Calculations on hexagonal potassium scandium selenide (KScSe₂) (No. 194) with r²SCAN yield a cell volume of 209.0 Å³ and a number of formula units Z of 2.

With GGA-PBE, we obtain for cubic cobalt silicide (Co₂Si) (No. 225) a cell volume of 146.5 Å³ and a number of formula units Z of 4.

Calculations on AlScIn2N4 (Cm) with r²SCAN yield a cell volume of 181.0 Å³ and a number of formula units Z of 2.

Calculations on tetragonal scandium telluride (Sc₂Te) (No. 139) with r²SCAN yield a cell volume of 273.1 Å³ and a number of formula units Z of 4.

With GGA-PBEsol, we obtain for Ta2Co3Al (Cmmm) a cell volume (12 atoms) of 155.7 Å³.

With PET-OMAD-S (machine-learned potential), we obtain for monoclinic PbCd₂SeTe₂ (No. 8) a cell volume of 423.6 Å³ and a number of formula units Z of 2.

With PET-OMat-S (machine-learned potential), we obtain for rhombohedral Ge₅Si₂C₃ (No. 160) a cell volume (hexagonal axes, Z = 3) of 462.7 Å³.

With r²SCAN, we obtain for monoclinic Ca₃Ga₂Ge₄O₁₄ (No. 5) a cell volume (Z = 2) of 562.6 Å³.

With r²SCAN, we obtain for Au3P2 (R-3m) a cell volume (hexagonal axes) of 293.6 Å³, a number of atoms in the cell of 15 and a volume per atom of 19.57 Å³.

Calculations on monoclinic GeIrO₃ (No. 6) with r²SCAN yield a cell volume of 721.0 Å³ and a number of atoms in the cell of 70.

Calculations on orthorhombic zirconium titanium nickel silicide (ZrTiNi₄Si₄) (No. 65) with MACE-MPA-0 (machine-learned potential) yield a cell volume of 268.5 Å³, a number of formula units Z of 2 and a volume per atom of 13.42 Å³.

With PBE+D3, we obtain for hexagonal LiAlPI (No. 186) a cell volume (Z = 2) of 209.7 Å³.

Calculations on rhombohedral intermetallic Pd₃Al₂Sn₃ (No. 166) with PET-OMAD-S (machine-learned potential) yield a cell volume (hexagonal axes, 24 atoms) of 436.1 Å³.

With GGA-PBEsol, we obtain for orthorhombic molybdenum tungsten silicide (MoWSi₄) (No. 65) a cell volume of 159.8 Å³ and a number of formula units Z of 2.

With GGA-PBEsol, we obtain for BaCuInH6 (F-43m) a cell volume of 451.0 Å³ and a number of formula units Z of 4.

With GGA-PBE, we obtain for orthorhombic ordered Ta₀.₅Nb₀.₅Mo₀.₅W₀.₅N₂ (No. 25) a cell volume of 84.46 Å³ and a number of atoms in the cell of 8.

With LDA, we obtain for tetragonal magnesium actinium oxide (MgAc₂O₄) (No. 139) a cell volume (14 atoms) of 196.7 Å³.

With GGA-PBE, we obtain for orthorhombic platinum nickel germanide (PtNiGe₂) (No. 31) a cell volume of 123.2 Å³ and a number of formula units Z of 2.

With r²SCAN+U, we obtain for Ca3Mn2O8 (R-3m) a cell volume (hexagonal axes, 39 atoms) of 482.8 Å³.

Calculations on BiFeO3 (P31c) with r²SCAN+U yield a cell volume (20 atoms) of 265.6 Å³.

With mBEEF, we obtain for trigonal intermetallic HgBi₂ (No. 164) a cell volume of 98.42 Å³, a number of atoms in the cell of 3 and a volume per atom of 32.81 Å³.

Calculations on trigonal Tb₂O₂Se (No. 164) with r²SCAN yield a cell volume (Z = 1) of 87.55 Å³.

Calculations on skutterudite CoAs₃ with vdW-DF2 yield a cell volume (Z = 8) of 632.3 Å³.

Calculations on LiNi2P2 (I4/mmm) with r²SCAN yield a cell volume of 127.4 Å³, a number of formula units Z of 2 and a volume per atom of 12.74 Å³.

Calculations on trigonal rubidium strontium tungsten oxide (Rb₂Sr₂W₂O₉) (No. 164) with r²SCANh yield a cell volume of 219.6 Å³ and a number of atoms in the cell of 15.

With MACE-MPA-0 (machine-learned potential), we obtain for cubic intermetallic MnNi₇ (No. 225) a cell volume (32 atoms) of 357.2 Å³.

With PET-OMAD-S+D3(BJ) (machine-learned potential), we obtain for zinc oxide (ZnO) a cell volume of 46.40 Å³ and a number of atoms in the cell of 4.

Calculations on monoclinic CsNdP₄O₁₂ (No. 4) with r²SCAN yield a cell volume of 576.0 Å³ and a number of atoms in the cell of 36.

With r²SCAN, we obtain for hexagonal magnesium silicide (Mg₂Si) (No. 194) a cell volume (Z = 2) of 116.8 Å³.

Calculations on zinc-blende GaSb (F-43m) with vdW-DF3-opt2 yield a cell volume (8 atoms) of 234.7 Å³ and a volume per atom of 29.34 Å³.

With vdW-DF2, we obtain for tetragonal intermetallic LuNb₂Al₄ (No. 139) a cell volume of 266.0 Å³ and a number of atoms in the cell of 14.

With r²SCAN, we obtain for rhombohedral intermetallic Zr₂V₃Fe (No. 166) a cell volume (hexagonal axes, Z = 3) of 290.3 Å³.